{"compound": "HfS", "space_group": "P63/mmc", "method": "r2SCAN", "vF (rms) [10⁵ m/s]": 2.70, "plasma frequency ωp along a [eV]": 1.06, "Drude plasma frequency for E ∥ b [eV]": 1.06, "ωp,c [eV]": 0.82}
{"compound": "Nb3Mo3SnGe", "space_group": "R3, No. 146", "method": "r2SCAN", "vF (rms) [10⁵ m/s]": 3.80}
{"compound": "CuAu2Zn3", "space_group": "P4/mmm", "method": "r2SCAN", "vF (rms) [10⁵ m/s]": 13.18}
{"compound": "LiAg2Sb", "space_group": "P6_3/mmc, No. 194", "method": "r2SCAN", "vF (rms) [10⁵ m/s]": 4.78, "plasma frequency ωp along a [eV]": 1.90, "Drude plasma frequency for E ∥ b [eV]": 1.90, "ωp,c [eV]": 3.22}
{"compound": "AlSi2", "space_group": "I4_1/amd, No. 141", "method": "r2SCAN", "vF (rms) [10⁵ m/s]": 8.27, "plasma frequency ωp along a [eV]": 5.30, "Drude plasma frequency for E ∥ b [eV]": 5.30, "ωp,c [eV]": 2.46}
{"compound": "Sr3Sb4O12", "space_group": "Im-3m, No. 229", "method": "r2SCAN", "vF (rms) [10⁵ m/s]": 8.66, "plasma frequency ωp along a [eV]": 3.20, "Drude plasma frequency for E ∥ b [eV]": 3.20, "ωp,c [eV]": 3.20}